Cs3SO4H [P-43m] by PBEsol → unit cell volume (9 atoms) 208.3 Å³
Cu12AlZnBi2 [P-6m2] by PET-MAD-S 1.6 (machine-learned potential) → volume of the unit cell 223.4 Å³, number of formula units Z 1
BC8 tin by PBEsol → unit cell volume 498.7 Å³, number of atoms in the cell 16
CdBe2Se2S [Cc] by HSE06 → cell volume (24 atoms) 461.9 Å³
BiGaO3 [C2/m] by MACE-MPA-0+D3(BJ) (machine-learned potential) → volume of the conventional unit cell 272.3 Å³, number of formula units Z 4
LiSnGaF6 [P312] by PET-MAD-S 1.6 (machine-learned potential) → unit cell volume (Z = 1) 118.8 Å³
AgSn4 [Ccce] by SOGGA (remark: doubtful: it relaxed to a cell whose proportions differ from the given one's by over 8%) → unit-cell volume (20 atoms) 489.5 Å³, volume per atom 24.47 Å³
wurtzite cadmium(II) oxide by HISS → conventional cell volume 63.99 Å³, number of atoms in the cell 4
strontium dicarbide-II by r2SCAN → unit cell volume (12 atoms) 231.1 Å³, volume per atom 19.26 Å³
CaAl6 [Pm-3m] by PBEsol → volume of the conventional unit cell (Z = 1) 229.2 Å³, volume per atom 32.74 Å³
Y3RhC4 [Immm] by r2SCAN+rVV10 → unit cell volume (Z = 2) 221.4 Å³
PbCaVO4 [I4mm] by PBE → conventional cell volume (Z = 2) 183.0 Å³